| formula | symmetry | method | result |
|---|---|---|---|
| Sr4InGa3 | Pmm2 | r2SCAN | width of hyperbolic range 0.00 eV; mean interband ε2 from 800 to 2500 nm 17 |
| Zr5Pb3Sn | P63/mcm | r2SCAN | interband ε2 (0.5 eV) 29; interband ε2 (0.75 eV) 34; interband ε2 (1 eV) 28; interband ε2 (1.25 eV) 22; interband ε2 (1.5 eV) 22; interband ε2 (2 eV) 19 |
| ZrTiTe | Pnma | r2SCAN | permittivity at 633 nm (ε1) 1.1; permittivity at 633 nm (ε2) 21 |
| Hf3VP4 | P3m1 | r2SCAN | volume 17.2 Å³ per atom |